DFT results

[r2SCAN+U] MnPtIrO6 in P-31c: total spin moment = 2.00 μB/formula unit
[r²SCAN] Sr2LaTaO6 in I4/m: total spin moment = 0.00 μB/formula unit
[WC] MnN in I-4m2: total spin moment = 0.00 μB/formula unit
[GGA-PBE] CuCrP2S6 in Cc: total spin moment = 0.00 μB/formula unit
[DFT-LDA] Zr2CrB2 in P4/mbm (remark: not the ground state): total spin moment = 0.24 μB/formula unit
[r²SCAN] Fe5Co3 in C2/m: total spin moment = 19.45 μB/formula unit
[r²SCAN] YMg3Ga2 in Immm: total spin moment = 0.00 μB/formula unit
[r²SCAN] Hf5Ti2N8 in Cmcm: total spin moment = 0.00 μB/formula unit
[r²SCAN] Mg6CrO7 in C2/m: total spin moment = 0.00 μB/formula unit
[DFT-LDA] Sm3YRh4 in Im-3m (remark: another spin order may be lower): total spin moment = 16.24 μB/formula unit
[OFR2] TaMn2AlB4 in Pmmm (remark: another spin order may be lower): total spin moment = 3.49 μB/formula unit
[PBE+U] AgCoMnO4 in Pnma (remark: another spin order may be lower): total spin moment = 1.00 μB/formula unit
[r²SCAN] Ni3PtSi4 in P21/m: total spin moment = 0.00 μB/formula unit
[HSE] enargite-type Cu3PSe4: total spin moment = 0.00 μB/formula unit
[GGA-PBEsol] VAlO3 in R-3 (remark: other calculations of this phase find no net moment): total spin moment = 2.0 μB/formula unit
[r²SCAN] Sr2Ir3O8 in R-3m (remark: the magnetic order is undecided): total spin moment = 0.87 μB/formula unit